* Ca2AuCuP2 (P-6m2): vdW-DF2 unit cell volume (Z = 1) 129.1 Å³